{"compound": "MgZrPd2", "space_group": "Cmmm", "method": "PBEsol", "cell volume [Å³]": 269.7, "number of formula units Z": 4, "volume per atom [Å³]": 16.85}
{"compound": "Ru3Ir", "space_group": "P-3m1", "method": "r2SCAN", "cell volume (Z = 2) [Å³]": 109.9, "volume per atom [Å³]": 13.74}
{"compound": "MnAlO2(BO3)", "space_group": "P2_1/c", "method": "r2SCAN+U", "cell volume [Å³]": 270.1, "number of atoms in the cell": 32}
{"compound": "Nb2VC2", "space_group": "C2/m", "method": "r2SCAN", "cell volume [Å³]": 244.2, "number of formula units Z": 4}
{"compound": "Fe2Co5PtNi4", "space_group": "P-1", "method": "EAM (force field)", "cell volume [Å³]": 135.0, "number of atoms in the cell": 12, "volume per atom [Å³]": 11.25}
{"compound": "delta-VN", "method": "MACE-MPA-0 (a learned potential that was trained on PBE), at its own relaxed structure and not DFT's", "cell volume (8 atoms) [Å³]": 67.44, "volume per atom [Å³]": 8.430}
{"compound": "BaMgTe2", "space_group": "I-42d", "method": "r2SCAN+rVV10", "cell volume [Å³]": 585.6, "number of atoms in the cell": 16}
{"compound": "PbAl2O4", "space_group": "Ama2", "method": "r2SCAN", "cell volume [Å³]": 398.2, "number of formula units Z": 4}
{"compound": "ordered AlSb0.75As0.25", "space_group": "R-3m", "method": "SOGGA", "cell volume (hexagonal axes) [Å³]": 516.4, "number of atoms in the cell": 24}
{"compound": "Sc2Pt3Si2", "space_group": "Pbam", "method": "PBE", "cell volume [Å³]": 228.1, "number of formula units Z": 2, "volume per atom [Å³]": 16.29}
{"compound": "Li4RhH4", "space_group": "I4/m", "method": "PBEsol", "remark": "doubtful", "cell volume [Å³]": 159.3, "number of formula units Z": 2}
{"compound": "TaRu2", "space_group": "I4/mmm", "method": "r2SCAN", "cell volume (Z = 2) [Å³]": 90.46}